Simulation summary

compound & symmetry & method & result \\
\hline
CuAu-ordered copper aluminium disulphide & - & SevenNet-l3i5 (machine-learned potential) & volume of the unit cell (Z = 1) 74.81 Å³; volume per atom 18.70 Å³ \\
bcc aluminium & - & r2SCAN & cell volume V (2 atoms) 32.22 Å³ \\
Cs3ReH6 & Fm-3m & PET-OMat-S (machine-learned potential) & unit cell volume 822.3 Å³; number of atoms in the cell 40 \\
AgCuO$_{2}$ & C2/m & HSE06 & unit-cell volume 105.5 Å³; number of formula units Z 2; volume per atom 13.19 Å³ \\
Ta$_{2}$IrPtGaGe & R3m & r2SCAN & volume of the conventional unit cell (hexagonal axes) 324.4 Å³; number of formula units Z 3 \\
rock-salt CaO & Fm-3m & WC & unit cell volume (8 atoms) 109.0 Å³; volume per atom 13.62 Å³ \\
TaV$_{2}$SiC$_{4}$ & P3m1 & LDA & cell volume V (Z = 1) 91.39 Å³ \\
C$_{4}$H$_{6}$CuN$_{6}$S$_{2}$ & P2$_{1}$/c & r²SCAN+rVV10 & volume of the conventional unit cell (Z = 4) 820.0 Å³ \\
BiTi$_{2}$O$_{5}$ & C2/m & r²SCAN+U+rVV10 & conventional cell volume (Z = 4) 444.5 Å³ \\
rock-salt BaO & Fm-3m & LDA & cell volume (8 atoms) 160.5 Å³ \\
TiO$_{2}$ (titanium(IV) oxide) & P6$_{2}$22 & revPBE & volume of the unit cell (Z = 3) 182.7 Å³ \\
K$_{2}$TeCl$_{4}$Br$_{2}$ & I4/mmm & PBEsol & unit cell volume (18 atoms) 542.2 Å³ \\
ScBiO$_{3}$ & Cc & MACE-MPA-0+D3(BJ) (machine-learned potential) & unit cell volume (Z = 8) 553.4 Å³ \\
ScW2Tc3 & P4/mmm & r2SCAN & cell volume V (Z = 1) 94.26 Å³ \\
GaAlSb$_{2}$ & P$\bar{4}$m2 & HSE06 & unit cell volume 116.5 Å³; number of formula units Z 1 \\
Mg$_{2}$Mo$_{3}$O$_{8}$ & P6$_{3}$mc & r²SCANh & volume of the conventional unit cell 282.1 Å³; number of atoms in the cell 26 \\